Calculated properties

| Crystal | Symmetry | Method | Result |
|---|---|---|---|
| Rh3Ir | Pm-3m | OFR2 | unit cell volume 54.77 Å³; number of formula units Z 1; volume per atom 13.69 Å³ |
| hexagonal Sc7Ni3 | P6_3mc | DFT (r2SCAN) | unit cell volume (Z = 2) 398.8 Å³ |